Crystal, Symmetry, Method, Result
PNO2F6, #12, LDA, volume of the conventional unit cell (Z = 2) 196.3 Å³
Sr23MoSi7PO8, #6, r2SCAN+rVV10, unit cell volume (40 atoms) 992.0 Å³; volume per atom 24.80 Å³
Sr2Ca3Ge3, I4cm, r2SCAN, conventional cell volume 947.2 Å³; number of atoms in the cell 32; volume per atom 29.60 Å³
CaMgSi, P4/nmm, PBEsol, cell volume V (Z = 2) 136.8 Å³